First-principles data

Task: estimate the vdW-DF2 result for RhSi2 [Fm-3m].
Answer: volume 17 Å³ per atom

Q: What does r²SCAN give for CoPt [I41/amd]?
A: The sizes of spin moments (with spin-orbit coupling, Co) is 2.13 μB, the sizes of spin moments (with spin-orbit coupling, Pt) is 0.40 μB and the net spin moment (with spin-orbit coupling) is 2.38 μB per formula unit.

Q: What does r2SCAN+rVV10 give for Tl3BiPu2Te6 [C2/m]?
A: The largest spin moment within a sphere is 4.98 μB.

Q: What does r²SCAN give for Ba3Pt3Zn2 [Cmcm]?
A: The wavelength (dip in reflectance) is 480 nm and the reflectance (dip in reflectance) is 40 %.

Task: estimate the r²SCAN result for Ba2Zn2Al [C2/m].
Answer: energy of formation -0.2 eV per atom

Task: estimate the r2SCAN+U result for FeGaO3 [Cm].
Answer: energy of formation -1.9 eV per atom

Q: What does r2SCAN+rVV10 with HSE06 band edges give for the BeS(110)/CaF2(111) interface?
A: The valence offset (film less substrate) is 4.60 eV and the conduction offset (film less substrate) is -0.82 eV.

Task: estimate the r²SCAN result for K3BiO3 [I-43m].
Answer: volume 22 Å³ per atom